Calculated properties

* hexagonal Sn₃Ba [P6₃/mmc]: DFT (r2SCAN) shear modulus of elasticity 16 GPa, elastic modulus (E) 40 GPa
* cubic Bi₄Au₄Gd₃ [P4̄3m]: DFT (r2SCAN) shear modulus of elasticity 21 GPa, elastic modulus (E) 56 GPa
* ilmenite-type NiMnO3 [R-3]: DFT (PBE) shear modulus of elasticity 98 GPa, elastic modulus (E) 252 GPa
* AgBi2VO6 [P21]: DFT (r2SCAN) shear modulus of elasticity 13.8 GPa, elastic modulus (E) 39 GPa
* orthorhombic NiDy₂Si₂ [Immm]: DFT (r2SCAN) shear modulus of elasticity 63 GPa, elastic modulus (E) 156 GPa
* cubic Ru₃V₄Ge [Im3̄m]: DFT (r2SCAN) shear modulus of elasticity 91 GPa, elastic modulus (E) 239 GPa
* hexagonal NbGd₂B₆ [P6/mmm]: DFT (PBE) shear modulus of elasticity 178 GPa, elastic modulus (E) 409 GPa
* orthorhombic CoCr₂B₂ [Immm]: DFT (r2SCAN) shear modulus of elasticity 186.3 GPa, elastic modulus (E) 443 GPa
* cubic RuMnTiSb [F4̄3m]: DFT (r2SCAN) shear modulus of elasticity 118 GPa, elastic modulus (E) 301 GPa
* monoclinic BeRbAs [C2/m]: r2SCAN+rVV10 shear modulus of elasticity 15.3 GPa, elastic modulus (E) 38.8 GPa
* Pa2SiSe [R-3m]: DFT (r2SCAN) shear modulus of elasticity 53 GPa, elastic modulus (E) 137 GPa
* LiBC2 [C2/m]: DFT (r2SCAN) shear modulus of elasticity 102 GPa, elastic modulus (E) 249 GPa
* cubic In₅Au₄Y₃ [P4̄3m]: DFT (r2SCAN) shear modulus of elasticity 28 GPa, elastic modulus (E) 75 GPa
* orthorhombic CoMnSmSiC [Amm2]: DFT (r2SCAN) shear modulus of elasticity 90 GPa, elastic modulus (E) 223 GPa
* orthorhombic Ga₂IrRuY₂ [Pmn2₁]: DFT (PBE) shear modulus of elasticity 24.3 GPa, elastic modulus (E) 68 GPa
* LiFeAlSi [F-43m]: DFT (r2SCAN) shear modulus of elasticity 63 GPa, elastic modulus (E) 158 GPa
* tetragonal LuKSe₂ [I4₁/amd], non-spin-polarized: DFT (r2SCAN) shear modulus of elasticity 21 GPa, elastic modulus (E) 54 GPa
* monoclinic CeRb₂O₃ [C2/m]: r2SCAN+rVV10 shear modulus of elasticity 30 GPa, elastic modulus (E) 78 GPa
* trigonal In₃ScY₂ [P3̄m1]: DFT (PBE) shear modulus of elasticity 19.1 GPa
* orthorhombic AgMgSr [Pnma]: DFT (PBE) shear modulus of elasticity 14 GPa, elastic modulus (E) 38 GPa
* rutile NbO₂ [P4₂/mnm]: DFT (PBE) shear modulus of elasticity 98.4 GPa, elastic modulus (E) 259 GPa; vs measured: NbO2 (tetragonal, I41/a): shear modulus = 97.19 GPa (296 K, Hill average from single-crystal constants, ultrasonic pulse)
* hexagonal BeGdB [P6₃/mmc]: DFT (r2SCAN) shear modulus of elasticity 71.2 GPa, elastic modulus (E) 174 GPa
* EuIr2Si2 [P4/nmm]: DFT (r2SCAN) shear modulus of elasticity 61 GPa, elastic modulus (E) 164 GPa
* orthorhombic V₂GdB₆ [Immm]: DFT (PBE) shear modulus of elasticity 177 GPa, elastic modulus (E) 418 GPa